Sc2CrAuC (P4/mmm) / r²SCAN / main component Vzz of the EFG tensor at Sc -7.48 ×10²¹ V/m² / ηQ(Sc) 0.14 / magnitude of CQ(Sc) 39.8 MHz / position of the highest-frequency peak in the scandium NQR spectrum 8.51 MHz / main component Vzz of the EFG tensor at Cr -15.2 ×10²¹ V/m² / ηQ(Cr) 0.00
La2Se2S (Cmc21) / r2SCAN+rVV10 and r2SCAN / effective e33 along the optimum direction 0.37 C/m2 / largest longitudinal piezoelectric charge coefficient 11.7 pC/N / maximum shear piezoelectric response d_shear 16.2 pC/N / absolute value of the hydrostatic piezoelectric modulus dh 1.6 pC/N / max. longitudinal piezo voltage constant g 65.9 mV m/N / maximum thickness-mode electromechanical coupling coefficient k_t² 1.0 %